DFT results

Pb2CGe in P3m1 by revPBE => conventional cell volume 438.9 Å³, number of atoms in the cell 16